At the DFT (PBE) level, TiVO₃ in R-3 shows a unit cell volume (hexagonal axes, 30 atoms) of 310.7 Å³ and a volume per atom of 10.36 Å³. At the r2SCANh level, K2Ca(CO3)2 in R-3m shows a unit cell volume (hexagonal axes, Z = 3) of 449.8 Å³. According to DFT-LDA, NbAl₃ in P4/mmm has a unit-cell volume (4 atoms) of 64.06 Å³. According to PET-OMat-S (machine-learned potential), HfZr₄VN₆ in P3m1 (remark: not the ground state) has a unit-cell volume of 138.4 Å³ and a number of formula units Z of 1. According to r2SCAN meta-GGA, Pd₈Si in P4/mmm has a unit cell volume of 270.9 Å³ and a number of formula units Z of 2. According to r2SCAN+D3(BJ), CaMn2O8 in P-3m1 has a cell volume V of 156.9 Å³ and a number of formula units Z of 1. According to r2SCAN meta-GGA, α-CdSO₄ has a cell volume of 147.0 Å³, a number of formula units Z of 2 and a volume per atom of 12.25 Å³. According to DFT (PBEsol), Na2TiWO6 in P4/mmm has a unit cell volume of 115.5 Å³ and a number of atoms in the cell of 10.